{"formula": "MgPd₂PtO₆", "sg": "Cmmm, no. 65", "case": "nitrogen at the oxygen position (N_O), lattice site 8p, (x, y, z) = (0.21, 0.37, 0)", "xc": "r2SCAN with HSE06 band edges", "(0/−) CTL above the VBM [eV]": 0.23, "(0/−) CTL below the CBM [eV]": 0.26}
{"formula": "wurtzite zinc(II) sulfide", "sg": "P6₃mc, no. 186", "case": "chlorine at the sulfur position (Cl_S)", "xc": "DFT-HSE06", "remark": "further charges may be stable", "(+/−) CTL above the VBM [eV]": 3.36, "(+/−) CTL below the CBM [eV]": 0.08}
{"formula": "TlPt₂Se₃", "sg": "P3̄m1, no. 164", "case": "nitrogen at the selenium position (N_Se)", "xc": "r2SCAN with HSE06 band edges", "(0/−) CTL above the VBM [eV]": 0.79, "(0/−) CTL below the CBM [eV]": 0.20}
{"formula": "monoclinic zirconium oxide", "case": "pair made of scandium at the zirconium position and silicon at the zirconium position (Sc_Zr–Si_Zr)", "xc": "PBE0", "remark": "the host may rearrange around Sc_Zr–Si_Zr(+1)", "(+/0) CTL above the VBM [eV]": 0.89}
{"formula": "rhombohedral barium titanium oxide", "case": "fluorine at the oxygen position (F_O)", "xc": "r2SCAN with HSE06 band edges", "remark": "further charges may be stable", "(+/0) CTL above the VBM [eV]": 3.52}
{"formula": "indium gallium zinc oxide (InGaZnO₄)", "sg": "P2/m, no. 10", "case": "pair made of tin at the gallium position and the gallium vacancy (Sn_Ga–V_Ga), ordered alloy phase", "xc": "DFT-HSE06", "remark": "the host may rearrange around Sn_Ga–v_Ga(+1)", "(+/2−) CTL above the VBM [eV]": 1.29, "(+/2−) CTL below the CBM [eV]": 1.69}
{"formula": "Cd₃BeS₄", "sg": "I4̄2m, no. 121", "case": "lithium at the cadmium position (Li_Cd), 2a position with (x, y, z) = (0, 0, 0)", "xc": "r2SCAN with HSE06 band edges", "(0/−) CTL above the VBM [eV]": 0.46, "(0/−) CTL below the CBM [eV]": 2.24}
{"formula": "BaGa₂Se₄", "sg": "Cccm, no. 66", "case": "native gallium interstitial (Gaᵢ)", "xc": "r2SCAN+rVV10 with HSE06 band edges", "remark": "further charges may be stable", "(+/0) CTL above the VBM [eV]": 2.75, "(+/0) CTL below the CBM [eV]": 0.06}
{"formula": "ordered In₀.₅Al₀.₅N", "sg": "Pna2₁, no. 33", "case": "native nitrogen interstitial (Nᵢ)", "xc": "r2SCAN with HSE06 band edges", "(+/0) CTL above the VBM [eV]": 2.12, "(+/0) CTL below the CBM [eV]": 0.66}
{"formula": "monazite-type lanthanum orthovanadate", "case": "vanadium vacancy (Vac_V)", "xc": "DFT-HSE06", "(−/2−) CTL above the VBM [eV]": 3.04, "(−/2−) CTL below the CBM [eV]": 2.11, "(2−/3−) CTL above the VBM [eV]": 3.15, "(2−/3−) CTL below the CBM [eV]": 2.00, "(3−/5−) CTL above the VBM [eV]": 3.56, "(3−/5−) CTL below the CBM [eV]": 1.59}
{"formula": "GaPoBr", "sg": "P21/c", "case": "Si on Ga's site", "xc": "DFT-HSE06", "(+/0) CTL above the VBM [eV]": 1.62, "(+/0) CTL below the CBM [eV]": 0.57, "(0/−) CTL above the VBM [eV]": 1.81, "(0/−) CTL below the CBM [eV]": 0.38}
{"formula": "Ag₂VO₂(AsO₄)", "sg": "P1̄, no. 2", "case": "gadolinium at the silver position (Gd_Ag), 2i Wyckoff site with reduced coordinates (0.11, 0.39, 0.21)", "xc": "DFT-HSE06", "remark": "further charges may be stable; 4f levels left out", "(2+/+) CTL above the VBM [eV]": 1.31, "(2+/+) CTL below the CBM [eV]": 1.60}